First-principles data

Crystal & Symmetry & Theory & Result \\
\hline
hexagonal NiSn$_8$ & P$\bar{6}$2m, no. 189 & r²SCAN+rVV10 & volume of the conventional unit cell 225.3 Å³; number of formula units Z 1 \\
hexagonal TiSiC$_2$ & P6$_3$mc, no. 186 & PET-OMat-S+D3(BJ) (machine-learned potential) & unit-cell volume (Z = 2) 92.91 Å³; volume per atom 11.61 Å³ \\
monoclinic copper metaborate & C2/c & r²SCAN+U & unit cell volume 217.0 Å³; number of atoms in the cell 28; volume per atom 7.750 Å³ \\
monoclinic Zn$_2$Al$_3$Sb$_3$Se$_2$ & C2, no. 5 & DFT-HSE06 & volume of the conventional unit cell 536.4 Å³; number of atoms in the cell 20 \\
InGa3Sb3As & Pm & SG4 & unit-cell volume 226.3 Å³; number of formula units Z 1 \\
orthorhombic Pt$_2$ZrSi & Cmcm, no. 63 & DFT-r2SCAN & cell volume V (Z = 4) 257.6 Å³ \\
orthorhombic CoNi$_4$Ag$_3$ & Cmmm, no. 65 & DFT (LDA) & cell volume 196.9 Å³; number of formula units Z 2; volume per atom 12.30 Å³ \\
tetragonal AuHg$_2$GaTe$_4$ & I$\bar{4}$, no. 82 & DFT-r2SCAN & volume of the conventional unit cell (Z = 2) 523.4 Å³ \\
monoclinic CsRb$_2$MoCl$_8$ & P2/m, no. 10 & r²SCAN+U+rVV10 & volume of the conventional unit cell (12 atoms) 347.2 Å³ \\
Ni3CuBi2 & P-6m2 & MACE-MPA-0 (machine-learned potential) & unit cell volume (6 atoms) 98.48 Å³ \\
trigonal MgIn$_4$As$_4$Te & P$\bar{3}$m1, no. 164 & r²SCAN+rVV10 & conventional cell volume 580.4 Å³; number of atoms in the cell 20 \\
trigonal Na$_2$TcF$_6$ & P$\bar{3}$m1, no. 164 & DFT-r2SCAN & unit cell volume (Z = 1) 110.3 Å³ \\